Simulation summary

Within r²SCAN, Pb3CdTe4 in R-3m is found to have a unit cell volume (hexagonal axes, 24 atoms) of 793.4 Å³.
BiF5 in P4/nbm was studied in r²SCAN+D4, where its cell volume V (Z = 2) equals 131.3 Å³ and its volume per atom equals 10.94 Å³.
monoclinic lanthanum scandium zirconium sulfide LaScZr2S6 in C2/m was studied in r²SCAN, where its cell volume (Z = 4) equals 874.0 Å³.
Within rVV10, trigonal ZrTiSSe3 in P3m1 is found to have a unit-cell volume of 141.9 Å³ and a number of formula units Z of 1.
triclinic HgMgP2O7 in P-1 was studied in r²SCAN, where its unit-cell volume (Z = 2) equals 253.7 Å³.
Ta3Mo5 in P2/m was studied in r²SCAN, where its unit cell volume (8 atoms) equals 131.3 Å³.
Cu2PI in P3m1 was studied in PBEsol+D3(BJ), where its unit cell volume equals 81.88 Å³ and its number of atoms in the cell equals 4.
LaNi2Si in Cmcm was studied in r²SCAN, where its unit-cell volume (Z = 4) equals 274.9 Å³.